Crystal  Space group  Method  Result
trigonal Pd$_3$P$_2$Se$_6$S$_2$  P$\bar{3}$m1, trigonal  r2SCAN+rVV10 and r2SCAN  conduction-band Fröhlich electron–phonon coupling constant 0.173; E$_b$ (electron polaron) 6.6 meV; polaronic electron mass 0.44 m₀; hole Fröhlich coupling constant 0.324; binding energy E$_{pol}$ of a hole polaron 12 meV; polaron mass for holes 1.9 m₀
trigonal PtP$_2$O$_6$F$_2$  P$\bar{3}$, trigonal  r2SCAN+rVV10 and r2SCAN  conduction-band Fröhlich electron–phonon coupling constant 4.11; hole Fröhlich coupling constant 3.40; mean energy of the longitudinal polar phonons 94 meV
trigonal ordered Mg$_{0.2}$Zn$_{0.8}$Se  P3m1, trigonal  r2SCAN  conduction-band Fröhlich electron–phonon coupling constant 0.450; E$_b$ (electron polaron) 15 meV; polaronic electron mass 0.15 m₀
orthorhombic CuMg$_{14}$AlO$_{16}$  Pmmm, orthorhombic  r2SCAN  conduction-band Fröhlich electron–phonon coupling constant 2.44; E$_b$ (electron polaron) 162 meV; polaronic electron mass 0.62 m₀; hole Fröhlich coupling constant 10.7; mean energy of the longitudinal polar phonons 64 meV
monoclinic LiSr$_2$SiO$_4$F  P2$_1$/m, monoclinic  r2SCAN  conduction-band Fröhlich electron–phonon coupling constant 3.35; E$_b$ (electron polaron) 173 meV; polaronic electron mass 1.0 m₀; hole Fröhlich coupling constant 8.53; mean energy of the longitudinal polar phonons 49 meV
monoclinic C$_4$H$_{14}$Cl$_2$NO$_8$Sm  P2$_1$, monoclinic  r2SCAN+rVV10 and r2SCAN  conduction-band Fröhlich electron–phonon coupling constant 6.25; mean energy of the longitudinal polar phonons 45 meV
triclinic P$_2$S$_7$  P$\bar{1}$, triclinic  r2SCAN+rVV10 and r2SCAN  conduction-band Fröhlich electron–phonon coupling constant 0.896; E$_b$ (electron polaron) 38 meV; hole Fröhlich coupling constant 0.995; binding energy E$_{pol}$ of a hole polaron 43 meV; polaron mass for holes 2.4 m₀; mean energy of the longitudinal polar phonons 43 meV
rhombohedral MgIn$_2$GeO$_6$  R3, rhombohedral  r2SCAN  conduction-band Fröhlich electron–phonon coupling constant 1.17; E$_b$ (electron polaron) 89 meV; polaronic electron mass 0.33 m₀; mean energy of the longitudinal polar phonons 75 meV
hexagonal CsMgCl$_3$ (caesium magnesium chloride)  P6$_3$/mmc, hexagonal  r2SCAN+rVV10 and r2SCAN  conduction-band Fröhlich electron–phonon coupling constant 3.36; E$_b$ (electron polaron) 79 meV; polaronic electron mass 0.77 m₀; hole Fröhlich coupling constant 7.74; mean energy of the longitudinal polar phonons 22 meV
monoclinic ZnH$_4$C$_4$O$_4$ (zinc succinate)  C2/c, monoclinic  r2SCAN  conduction-band Fröhlich electron–phonon coupling constant 5.35; E$_b$ (electron polaron) 275 meV; hole Fröhlich coupling constant 10.1; mean energy of the longitudinal polar phonons 47 meV
KZn(BH4)3  R3, rhombohedral  r2SCAN  conduction-band Fröhlich electron–phonon coupling constant 6.60; hole Fröhlich coupling constant 9.96; mean energy of the longitudinal polar phonons 23 meV
alpha-GeTe  R3m  r2SCAN+rVV10 and r2SCAN  conduction-band Fröhlich electron–phonon coupling constant 0.180; E$_b$ (electron polaron) 3.4 meV; polaronic electron mass 0.16 m₀; hole Fröhlich coupling constant 0.163; binding energy E$_{pol}$ of a hole polaron 3.0 meV; polaron mass for holes 0.16 m₀
RbNdO2  R-3m  r2SCAN  conduction-band Fröhlich electron–phonon coupling constant 2.74; E$_b$ (electron polaron) 159 meV; polaronic electron mass 1.1 m₀; mean energy of the longitudinal polar phonons 56 meV
ZnB2S4O16  P2_1/c, monoclinic  r2SCAN  conduction-band Fröhlich electron–phonon coupling constant 2.81; E$_b$ (electron polaron) 214 meV; polaronic electron mass 1.3 m₀; hole Fröhlich coupling constant 10.5; mean energy of the longitudinal polar phonons 73 meV
Sr2CaAl2As4  C2/m  r2SCAN+rVV10 and r2SCAN  conduction-band Fröhlich electron–phonon coupling constant 0.731; E$_b$ (electron polaron) 19 meV; polaronic electron mass 0.33 m₀; hole Fröhlich coupling constant 0.938; binding energy E$_{pol}$ of a hole polaron 25 meV; polaron mass for holes 0.65 m₀
orthorhombic terbium cobaltate  -  r2SCAN+U  conduction-band Fröhlich electron–phonon coupling constant 1.76; E$_b$ (electron polaron) 111 meV; mean energy of the longitudinal polar phonons 62 meV